Calculated properties

crystal  space group  method  acoustic phonons' share of the electrons' resistance, to the nearest 5% [%]  momentum relaxation time of electrons [fs]  electron mobility from full matrix elements, along the best axis [cm²/(V s)]  size of the Seebeck coefficient with 10¹⁸ electrons per cm³, by that model [μV/K]  electrons' density-of-states mass on HSE06's bands [mₑ]  weighted electron mobility, the mobility times the density-of-states mass to the power 3/2 [cm²/(V s)]
RbTl<sub>2</sub>NbO<sub>4</sub>  Imm2  PBEsol, with HSE06's band energies  5  6  24  450  0.84  12